Simulation summary

At the r2SCAN+U level, Na2SrUBr8 (P2/m) shows a U–Br nearest-neighbor distance of 2.78 Å, a Na–Br nearest-neighbor distance of 2.84 Å and a Sr–Br nearest-neighbor distance of 2.93 Å.
According to DFT-r2SCAN, Cu3Pd3Se8 (R-3m) has a Cu–Se nearest-neighbor distance of 2.38 Å and a Pd–Se nearest-neighbor distance of 2.52 Å.
At the DFT-r2SCAN level, SrPt2Zn (R-3m) shows a Pt–Zn nearest-neighbor distance of 2.57 Å, a Sr–Pt nearest-neighbor distance of 3.17 Å and a Sr–Zn nearest-neighbor distance of 3.26 Å.
At the r2SCAN+U+rVV10 level, CsAg2MoBr8 (P-1) shows an Ag–Br nearest-neighbor distance of 2.59 Å, a Mo–Br nearest-neighbor distance of 2.61 Å and a Cs–Br nearest-neighbor distance of 3.69 Å.
According to r2SCAN+rVV10, trichlorosulfonium tetrachloroaluminate (AlSCl7) (Pc) has a S–Cl nearest-neighbor distance of 2.01 Å and an Al–Cl nearest-neighbor distance of 2.13 Å.
At the DFT-r2SCAN level, Sc3Pd12Bi (P4/mmm) shows a Sc–Pd nearest-neighbor distance of 2.77 Å, a minimum Pd–Pd interatomic distance of 2.79 Å and a Pd–Bi nearest-neighbor distance of 2.83 Å.
According to r2SCAN+U, inverse spinel nickel gallium oxide (Imma) has a Ga–O nearest-neighbor distance of 1.86 Å and a Ni–O nearest-neighbor distance of 2.04 Å.
At the DFT-r2SCAN level, MgAg8Au2 (C2/m) shows a minimum Ag–Ag interatomic distance of 2.89 Å, an Ag–Au nearest-neighbor distance of 2.89 Å and a Mg–Ag nearest-neighbor distance of 2.90 Å.
At the DFT-r2SCAN level, La3Au2Sn2 (C2/m) shows a minimum Au–Au interatomic distance of 2.85 Å, an Au–Sn nearest-neighbor distance of 2.87 Å and a La–Au nearest-neighbor distance of 3.11 Å.
At the DFT-r2SCAN level, Fe2MnSn (I4mm) shows a Fe–Mn nearest-neighbor distance of 2.71 Å and a Fe–Sn nearest-neighbor distance of 2.74 Å.
At the DFT-r2SCAN level, MnRhSi (Ima2) shows a Rh–Si nearest-neighbor distance of 2.40 Å and a Mn–Si nearest-neighbor distance of 2.54 Å.
At the DFT-r2SCAN level, BaMgIn3 (I-4m2) shows a minimum In–In interatomic distance of 2.88 Å, a Mg–In nearest-neighbor distance of 2.97 Å and a Ba–In nearest-neighbor distance of 3.71 Å.